When BaCu₂F₆ in P2₁/m is calculated with r2SCAN shifted to the HSE06 gap, the refractive index at 589 nm at 31° to the c axis is 1.47, the real part of the refractive index for E ∥ b at 589 nm is 1.51 and the refractive index at 589 nm for light polarized at 31° to a is 1.53. We ran r2SCAN+rVV10 shifted to the HSE06 gap on Tl2ICl in R3m and found that its refractive index at 589 nm (E ⊥ c) is 2.37 and its refractive index at 589 nm for light polarized along c is 2.52. When Li₃Pr₂(BO₃)₃ in P2₁/c is calculated with r2SCAN shifted to the HSE06 gap, the refractive index na at 589 nm is 1.74, the real part of the refractive index for E ∥ b at 589 nm is 1.81 and the index of refraction at 589 nm for light polarized perpendicular to the ab-plane is 1.81. We ran r2SCAN+rVV10 shifted to the HSE06 gap on K₂Ti(OH)₆ in R3̄ and found that its refractive index at 589 nm (E ⊥ c) is 1.65 and its refractive index at 589 nm for light polarized along c is 1.69. We ran r2SCAN+rVV10 shifted to the HSE06 gap on Tl₅CmS₄ in C2/m and found that its refractive index at 589 nm for light polarized at 23° to a is 3.66, its real part of the refractive index for E ∥ b at 589 nm is 4.06 and its refractive index at 589 nm at 45° to the c axis is 4.19. When K₆MnSe₄ in P6₃mc is calculated with r2SCAN+rVV10 shifted to the HSE06 gap, the refractive index at 589 nm (E ⊥ c) is 2.05 and the refractive index at 589 nm for light polarized along c is 2.03. When FrI₂F in P4/mmm is calculated with r2SCAN shifted to the HSE06 gap + SOC, the refractive index at 589 nm (E ⊥ c) is 1.73 and the refractive index at 589 nm for light polarized along c is 2.84. We ran r2SCAN+rVV10 shifted to the HSE06 gap on FrAtCl₂ in R3̄m and found that its refractive index at 589 nm (E ⊥ c) is 1.79 and its refractive index at 589 nm for light polarized along c is 2.40. We ran r2SCAN shifted to the HSE06 gap on Na₂IrH₂F₈ in C2/m and found that its refractive index at 589 nm for light polarized at 31° to a is 1.52, its real part of the refractive index for E ∥ b at 589 nm is 1.54 and its refractive index at 589 nm at 56° to the c axis is 1.54. When NaSH·H2O in C2/m is calculated with r2SCAN+rVV10 shifted to the HSE06 gap, the refractive index at 589 nm at 38° to the c axis is 1.60, the real part of the refractive index for E ∥ b at 589 nm is 1.62 and the refractive index at 589 nm for light polarized at 50° to a is 1.66. We ran r2SCAN shifted to the HSE06 gap on Zn₃ScGaO₆ in R3m and found that its refractive index at 589 nm (E ⊥ c) is 1.96 and its refractive index at 589 nm for light polarized along c is 1.94. When C₇H₁₄CdN₂O₁₁P₂ in P1̄ is calculated with r2SCAN+rVV10 shifted to the HSE06 gap, the refractive index at 589 nm for light polarized at 39° to a is 1.59, the refractive index for 589 nm light polarised at an angle of 28° to the b-axis is 1.81 and the refractive index at 589 nm at 47° to the c axis is 1.87. When Rb2Tl2GeO4 in P21/m is calculated with r2SCAN+rVV10 shifted to the HSE06 gap, the refractive index at 589 nm at 24° to the c axis is 2.28, the real part of the refractive index for E ∥ b at 589 nm is 2.30 and the refractive index at 589 nm for light polarized at 16° to a is 2.45. When Mg₃Nb₂O₈ in Cmce is calculated with r2SCAN shifted to the HSE06 gap, the refractive index na at 589 nm is 1.95, the real part of the refractive index for E ∥ b at 589 nm is 1.91 and the refractive index at 589 nm for light polarized along c is 1.94. When YAgNpS₄ in Imma is calculated with r2SCAN+rVV10 shifted to the HSE06 gap, the refractive index na at 589 nm is 2.57, the real part of the refractive index for E ∥ b at 589 nm is 2.76 and the refractive index at 589 nm for light polarized along c is 2.64. We ran r2SCAN+rVV10 shifted to the HSE06 gap on MgCr₂S₄ in P3̄m1 and found that its refractive index at 589 nm (E ⊥ c) is 3.26 and its refractive index at 589 nm for light polarized along c is 3.04. We ran r2SCAN shifted to the HSE06 gap on BaBiO(AsO4) in C2/m and found that its refractive index at 589 nm at 49° to the c axis is 1.97, its real part of the refractive index for E ∥ b at 589 nm is 2.00 and its refractive index at 589 nm for light polarized at 27° to a is 2.05. When C₂H₉N₅O₇ in P1̄ is calculated with r2SCAN+rVV10 shifted to the HSE06 gap, the refractive index at 589 nm for light polarized at 33° to a is 1.51, the refractive index at 589 nm at 40° to the c axis is 2.06 and the refractive index for 589 nm light polarised at an angle of 43° to the b-axis is 2.15. We ran r2SCAN shifted to the HSE06 gap on KFeInH₆ in P312 and found that its refractive index at 589 nm (E ⊥ c) is 2.12 and its refractive index at 589 nm for light polarized along c is 1.82. We ran r2SCAN+rVV10 shifted to the HSE06 gap on C₂₀H₁₆CoN₆O₁₀ in P1̄ and found that its refractive index at 589 nm for light polarized at 13° to a is 1.51, its refractive index at 589 nm at 37° to the c axis is 1.89 and its refractive index for 589 nm light polarised at an angle of 39° to the b-axis is 1.96. We ran r2SCAN+U shifted to the HSE06 gap on Sr₃Cr₂ZrO₉ in C2 and found that its real part of the refractive index for E ∥ b at 589 nm is 2.33, its refractive index at 589 nm at 38° to the c axis is 2.34 and its refractive index at 589 nm for light polarized at 39° to a is 2.85. We ran r2SCAN shifted to the HSE06 gap on Sr₂IrTaO₆ in C2/m and found that its real part of the refractive index for E ∥ b at 589 nm is 2.32, its refractive index n for 589 nm light polarised nearly normal to the b–c plane is 2.32 and its refractive index at 589 nm at 6° to the c axis is 2.33. We ran r2SCAN+U shifted to the HSE06 gap on CsZn₂UCl₈ in R3̄ and found that its refractive index at 589 nm (E ⊥ c) is 1.78 and its refractive index at 589 nm for light polarized along c is 1.79. We ran r2SCAN shifted to the HSE06 gap on Sr₂ScSbO₆ in I4/m and found that its refractive index at 589 nm (E ⊥ c) is 1.92 and its refractive index at 589 nm for light polarized along c is 1.94. We ran r2SCAN+rVV10 shifted to the HSE06 gap on Ag₃BiSe₃ in R3̄ and found that its refractive index at 589 nm (E ⊥ c) is 5.55 and its refractive index at 589 nm for light polarized along c is 4.71. We ran r2SCAN shifted to the HSE06 gap on delafossite AgScO₂ and found that its refractive index at 589 nm (E ⊥ c) is 2.36 and its refractive index at 589 nm for light polarized along c is 2.23. When KCaAsO₄·8H₂O in Amm2 is calculated with r2SCAN+rVV10 shifted to the HSE06 gap, the refractive index na at 589 nm is 1.53, the real part of the refractive index for E ∥ b at 589 nm is 1.52 and the refractive index at 589 nm for light polarized along c is 1.51. We ran r2SCAN shifted to the HSE06 gap + SOC on Bi₂₄O₃₃(AsO₄)₂ in P222 and found that its refractive index na at 589 nm is 2.48, its real part of the refractive index for E ∥ b at 589 nm is 2.53 and its refractive index at 589 nm for light polarized along c is 2.45. When Rb3TlMn2Br8 in P-3m1 is calculated with r2SCAN+U+rVV10 shifted to the HSE06 gap, the refractive index at 589 nm (E ⊥ c) is 1.78 and the refractive index at 589 nm for light polarized along c is 1.85. We ran r2SCAN+rVV10 shifted to the HSE06 gap on Rb₃KAg₂P₂ in Pm and found that its refractive index at 589 nm for light polarized at 38° to a is 2.51, its refractive index at 589 nm at 52° to the c axis is 3.07 and its real part of the refractive index for E ∥ b at 589 nm is 3.43. We ran r2SCAN shifted to the HSE06 gap on FrGa(SO₄)₂ in P3̄ and found that its refractive index at 589 nm (E ⊥ c) is 1.61 and its refractive index at 589 nm for light polarized along c is 1.62. We ran r2SCAN shifted to the HSE06 gap on Ag10Si3S11 in P-1 and found that its refractive index for 589 nm light polarised at an angle of 37° to the b-axis is 2.64, its refractive index at 589 nm at 46° to the c axis is 2.70 and its refractive index at 589 nm at 52° to the c axis is 2.73.